First-principles data

Gd2YH4 in I4/mmm, tetragonal by DFT (r2SCAN) → largest atomic magnetic moment 7.06 Bohr magnetons, spontaneous magnetization 1.75 T, absolute value of the spin polarization at EF 7 %, magnetic energy difference ΔE = E_other − EFM (lowest-energy other order) 19 meV per magnetic atom
AgBi2O6 in P2_1/c, monoclinic by DFT (r2SCAN) → largest atomic magnetic moment 0.45 Bohr magnetons, spontaneous magnetization 0.00 T, absolute value of the spin polarization at EF 0.0 %
K3Cd2IrO6 in C2/m, monoclinic by DFT (r2SCAN) (remark: the magnetic order is undecided) → largest atomic magnetic moment 0.87 Bohr magnetons, spontaneous magnetization 0.00 T, absolute value of the spin polarization at EF 0.0 %, magnetic energy difference ΔE = E_other − EFM (lowest-energy other order) -2 meV per magnetic atom
FeCrO4Br in Imm2, orthorhombic by r2SCAN+U+rVV10 → largest atomic magnetic moment 3.81 Bohr magnetons, spontaneous magnetization 0.00 T, magnetic energy difference ΔE = E_other − EFM (lowest-energy other order) -17 meV per magnetic atom
Ba3NiIr in R3m by r2SCAN+rVV10 → largest atomic magnetic moment 0.09 Bohr magnetons, spontaneous magnetization 0.06 T, absolute value of the spin polarization at EF 14 %, magnetic energy difference ΔE = E_other − EFM (lowest-energy other order) 155.7 meV per magnetic atom
TiMoBe4 in P-3m1, trigonal by DFT (r2SCAN) → largest atomic magnetic moment 0.66 Bohr magnetons, spontaneous magnetization 0.00 T, absolute value of the spin polarization at EF 0.0 %, magnetic energy difference ΔE = E_other − EFM (lowest-energy other order) -18 meV per magnetic atom
Ag2FeIO6 in R-3, rhombohedral by r2SCAN+rVV10 → largest atomic magnetic moment 3.85 Bohr magnetons, spontaneous magnetization 0.00 T, magnetic energy difference ΔE = E_other − EFM (lowest-energy other order) -51 meV per magnetic atom
BaSrRh2Sn2 in P4/nmm, tetragonal by DFT (r2SCAN) → largest atomic magnetic moment 0.13 Bohr magnetons, spontaneous magnetization 0.00 T, absolute value of the spin polarization at EF 0.0 %
NiMnCl6 in R-3, rhombohedral by DFT (r2SCAN) → largest atomic magnetic moment 3.02 Bohr magnetons, spontaneous magnetization 0.36 T, magnetic energy difference ΔE = E_other − EFM (lowest-energy other order) 1 meV per magnetic atom
Fe7NiN2 in C2/m, monoclinic by DFT (r2SCAN) → largest atomic magnetic moment 2.84 Bohr magnetons, spontaneous magnetization 2.15 T, absolute value of the spin polarization at EF 78 %, magnetic energy difference ΔE = E_other − EFM (lowest-energy other order) 44 meV per magnetic atom
Cu2MnCl6 in Pnnm, orthorhombic by r2SCAN+rVV10 → largest atomic magnetic moment 4.25 Bohr magnetons, spontaneous magnetization 0.19 T, absolute value of the spin polarization at EF 100 %, magnetic energy difference ΔE = E_other − EFM (lowest-energy other order) 7.4 meV per magnetic atom
GdRh3 in P6_3/mmc, hexagonal by DFT (r2SCAN) (remark: the magnetic order is undecided) → largest atomic magnetic moment 7.07 Bohr magnetons, spontaneous magnetization 1.18 T, absolute value of the spin polarization at EF 3 %